Computed values

Q: What does r²SCAN give for a randomly mixed alloy of CoSnTa in I4/mcm, tetragonal?
A: The mixing energy is 61.8 meV/atom, the interaction parameter is 0.371 eV per shared site, the density is 12.11 g/cm³ and the volume above Vegard's law is -1.7 %.

Q: What does r2SCAN+rVV10 give for C10H8O4 in P-1?
A: The hole mass (at 3° from c) is 3.7 m_e and the hole mass (at 13° from b) is 23 m_e.